SrTlCr2F11 (space group I4/m) by PBE+U -> volume of the unit cell (Z = 4) 785.4 Å³
sodium niobate (NaNbO<sub>3</sub>) (space group P4mm) by HSE06 hybrid DFT -> conventional cell volume 61.68 Å³, number of formula units Z 1
Ag2Al (space group C2/m) by PET-MAD-S 1.6 (machine-learned potential) -> unit cell volume (Z = 4) 198.6 Å³
BeMgSe<sub>2</sub> (space group C2) by PET-MAD-S 1.6 (machine-learned potential) -> conventional cell volume 171.8 Å³, number of formula units Z 2
Br<sub>4</sub>CdMg (space group C2/m) by HSE06 hybrid DFT -> volume of the conventional unit cell 393.4 Å³, number of formula units Z 2
NaO<sub>10</sub>Te<sub>4</sub>Y (space group P4<sub>2</sub>/nbc) by r2SCANh -> cell volume 1076 Å³, number of atoms in the cell 64
rutile tin dioxide by optB88-vdW -> unit cell volume (Z = 2) 74.92 Å³, volume per atom 12.49 Å³
Nb<sub>3</sub>O (space group R-3c) by r2SCAN meta-GGA -> volume of the conventional unit cell (hexagonal axes, Z = 6) 357.1 Å³